Within r²SCAN+rVV10 with HSE06 band edges, the Sb_Sn defect in SnBa5Te6 (space group C2/m, #12) (growth conditions most conducive to defect formation) (remark: further charges may be stable) is found to have a ΔH_f (E_F = E_VBM + E_g/2) of 0.49 eV.
Within r²SCAN+rVV10 with HSE06 band edges, the N_Te defect in AlGaCu2Te4 (space group I-4, #82) (growth conditions most conducive to defect formation) is found to have a ΔH_f (E_F = E_VBM + E_g/2) of 2.88 eV.
Within r²SCAN with HSE06 band edges, the S_i defect in copper germanium sulphide (Cu2GeS3) (space group Imm2, #44) (growth conditions most conducive to defect formation) (remark: further charges may be stable) is found to have a ΔH_f (E_F = E_VBM + E_g/2) of 2.34 eV.
The Mg_Ga defect in stannite GaZn2CuSe4 (space group I-42m, #121) (growth conditions most conducive to defect formation) was studied in r²SCAN with HSE06 band edges, where its ΔH_f (E_F = E_VBM + E_g/2) equals 0.21 eV.
P on C's site in Sc2CF2 (space group P-3m1) (in the growth that favours it most) was studied in r²SCAN+rVV10 with HSE06 band edges (remark: further charges may be stable), where its ΔH_f (E_F = E_VBM + E_g/2) equals 1.11 eV.
Within r²SCAN with HSE06 band edges, the V_Ti defect in half-Heusler PtTiGe (space group F-43m, #216) (growth conditions most conducive to defect formation) is found to have a ΔH_f (E_F = E_VBM + E_g/2) of 2.07 eV.
Within r²SCAN+rVV10 with HSE06 band edges, the O_S defect in bismuth tetrathiophosphate (BiPS4) (space group Ibca, #73) (16f site at (0.24, 0.17, 0.09), most favorable growth conditions for the defect) is found to have a ΔH_f (E_F = E_VBM + E_g/2) of 0.37 eV.
The H_i defect in kyanite (Al2SiO5) (space group P-1, #2) (growth conditions most conducive to defect formation) was studied in r²SCAN with HSE06 band edges, where its ΔH_f (E_F = E_VBM + E_g/2) equals 1.80 eV.
Si on Ti's site in TiSi2O6 (space group C2/c) (in the growth that favours it most) was studied in r²SCAN with HSE06 band edges, where its ΔH_f (E_F = E_VBM + E_g/2) equals 1.37 eV.
Within r²SCAN with HSE06 band edges, the V_N defect in Al2GaN3 (space group Cm, #8) (Wyck. 2a, frac. coords. 0.85 0 0.82, most defect-favoring growth limit) (remark: further charges may be stable) is found to have a ΔH_f (E_F = E_VBM + E_g/2) of 1.96 eV.
The Fe_Cu defect in WCu2O4 (space group P-1, #2) (2i site, fractional coordinates 0.22, 0.7, 0.4, growth regime where this defect forms most readily) was studied in r²SCAN with HSE06 band edges, where its ΔH_f (E_F = E_VBM + E_g/2) equals 1.59 eV.
The V_B defect in GaAg2BS4 (space group I-4, #82) (growth conditions most conducive to defect formation) was studied in r²SCAN with HSE06 band edges, where its ΔH_f (E_F = E_VBM + E_g/2) equals 1.83 eV.
Within r²SCAN with HSE06 band edges, B vacancy in CaSi(BO3)2 (space group R-3) (in the growth that favours it most) is found to have a ΔH_f (E_F = E_VBM + E_g/2) of 3.52 eV.
The Hf_Zr defect in ordered Hf0.75Zr0.25S2 (space group R-3m, #166) (growth conditions most conducive to defect formation) was studied in r²SCAN+rVV10 with HSE06 band edges, where its ΔH_f (E_F = E_VBM + E_g/2) equals -0.05 eV.
Within r²SCAN with HSE06 band edges, the F_O defect in Sr6CaZrB6O18 (space group R-3, #148) (18f site at (0.01, 0.26, 0.19), most favorable growth conditions for the defect) (remark: further charges may be stable) is found to have a ΔH_f (E_F = E_VBM + E_g/2) of 0.48 eV.
The O_As defect in Mg2K2AsP (space group P4mm, #99) (growth conditions most conducive to defect formation) was studied in r²SCAN+rVV10 with HSE06 band edges, where its ΔH_f (E_F = E_VBM + E_g/2) equals 1.55 eV.